Computed values

orthorhombic NbNi3 (Fmmm) / DFT (r2SCAN) / unit cell volume 192.8 Å³ / number of formula units Z 4
LiHg2GaS4 (I-4) / r2SCAN+rVV10 / unit cell volume (16 atoms) 357.0 Å³ / volume per atom 22.31 Å³
rhombohedral Sc3Y2N5 (R-3m) / PET-OMat-S (machine-learned potential) / unit cell volume (hexagonal axes) 383.9 Å³ / number of atoms in the cell 30
beta-TeI / r2SCAN+D3(BJ) / unit cell volume (Z = 8) 627.1 Å³
monoclinic SnGe2Te3 (Cm) / DFT (r2SCAN) / unit cell volume 356.8 Å³ / number of formula units Z 2 / volume per atom 29.73 Å³
antipolar orthorhombic HfO2 / DFT (r2SCAN) / unit cell volume (Z = 8) 265.2 Å³ / volume per atom 11.05 Å³
cubic Li2RhGa (F-43m) / DFT-LDA / unit cell volume 201.9 Å³ / number of formula units Z 4 / volume per atom 12.62 Å³
tetragonal RbCuMnS2 (I-4m2) / DFT (r2SCAN) / unit cell volume (10 atoms) 217.6 Å³ / volume per atom 21.76 Å³
rhombohedral PbSn4S5 (R-3m) / DFT (r2SCAN) / unit cell volume (hexagonal axes) 748.6 Å³ / number of formula units Z 3
hexagonal Hf2S (P63/mmc) / DFT (PBEsol) / unit cell volume 113.1 Å³ / number of atoms in the cell 6 / volume per atom 18.85 Å³
monoclinic Sc3In3AlGaN8 (Cm) / PET-OMAD-S (machine-learned potential) / unit cell volume 355.5 Å³ / number of formula units Z 2 / volume per atom 11.11 Å³
Ba2SnGe (Amm2) / optB88-vdW / unit cell volume 302.6 Å³ / number of formula units Z 2
KCu2O2 (Cmcm) / r2SCAN+U / unit cell volume 283.8 Å³ / number of formula units Z 4
tetragonal AlGaSnBi2 (P4/nmm) / DFT (PBEsol) / unit cell volume 256.2 Å³ / number of formula units Z 2
monoclinic Rb6Si2O7 (P21/c) / DFT (r2SCAN) / unit cell volume (Z = 2) 573.0 Å³
Sn3SSe5 (P3m1) / PET-OMat-S+D3(BJ) (machine-learned potential) / unit cell volume 225.7 Å³ / number of atoms in the cell 9 / volume per atom 25.07 Å³